First-principles data

| formula | space group | theory | remark | result |
|---|---|---|---|---|
| InZn2AgS4 | I-4 | r2SCAN+rVV10 | - | ρ 4.63 g/cc; decomposition energy (negative if stable) 11 meV atom⁻¹; crystal binding energy relative to isolated atoms 3.44 eV/atom |
| PuPdLi4O6 | C2 | r2SCAN meta-GGA | - | ρ 6.48 g/cc |
| Rh15Mn16LaSi16 | Cm | r2SCAN meta-GGA | - | ρ 7.24 g/cc; decomposition energy (negative if stable) 98 meV atom⁻¹; crystal binding energy relative to isolated atoms 5.05 eV/atom; total DOS at the Fermi energy 0.33 per eV per atom |
| amorphous In12Si35Te53 (at.%) | - | r2SCAN+rVV10 | a learned potential made the glass | mass density 4.56 g/cc |
| amorphous Sn8Se92 (at.%) | - | r2SCAN+rVV10 | a learned potential made the glass | mass density 4.38 g/cc |
| In2GeTe | I-42d | r2SCAN+rVV10 | - | ρ 5.54 g/cc; decomposition energy (negative if stable) 6 meV atom⁻¹; crystal binding energy relative to isolated atoms 3.18 eV/atom |
| TiScSbO6 | P2_12_12 | r2SCAN+rVV10 | - | ρ 5.10 g/cc; decomposition energy (negative if stable) 0 meV atom⁻¹; crystal binding energy relative to isolated atoms 6.10 eV/atom |
| ZrIn2SrN4 | R3m | r2SCAN meta-GGA | - | ρ 6.39 g/cc; decomposition energy (negative if stable) 36 meV atom⁻¹; crystal binding energy relative to isolated atoms 4.73 eV/atom; total DOS at the Fermi energy 0.02 per eV per atom |